First-principles data

## LiPd₆Al (space group P4/mmm)
r2SCAN results
phonon-limited resistivity at 300 K along the most conductive direction (r2SCAN): 15.72 uOhm cm